AlSiO3 (P-31m) / GGA-PBEsol / isotropically averaged refractive index n(λ → ∞): 1.776 / birefringence n_∥ − n_⊥ relative to the optic axis: 0.024
SrSc2HfO6 (P-3m1) / GGA-PBEsol / isotropically averaged refractive index n(λ → ∞): 2.084 / birefringence n_∥ − n_⊥ relative to the optic axis: 0.087